We ran r²SCAN on zinc-blende ZnSe (F-43m) and found that its cell volume is 181.8 Å³, its number of formula units Z is 4 and its volume per atom is 22.73 Å³. When hexagonal LaCl₃ is calculated with r²SCAN, the cell volume is 214.6 Å³ and the number of formula units Z is 2. When tetragonal GaBP₂ (No. 115) is calculated with SevenNet-l3i5 (machine-learned potential), the cell volume is 60.21 Å³ and the number of formula units Z is 1. When rhombohedral BaLaCoPdO₆ (No. 148) is calculated with r²SCAN+U, the cell volume (hexagonal axes) is 773.4 Å³, the number of formula units Z is 6 and the volume per atom is 12.89 Å³. When tetragonal radium tin oxide (Ra₉Sn₄O₁₇) (No. 82) is calculated with r²SCAN, the cell volume (60 atoms) is 1072 Å³ and the volume per atom is 17.86 Å³. We ran MEAM (force field) on Li (Im-3m) and found that its cell volume is 44.07 Å³ and its number of atoms in the cell is 2. We ran PET-OMat-S (machine-learned potential) on Hf2TiVO8 (C2/m) and found that its cell volume is 279.1 Å³ and its number of formula units Z is 2. We ran MACE-MPA-0 (machine-learned potential) on orthorhombic TiTaRe₃ intermetallic (No. 42) and found that its cell volume (20 atoms) is 312.7 Å³ and its volume per atom is 15.64 Å³.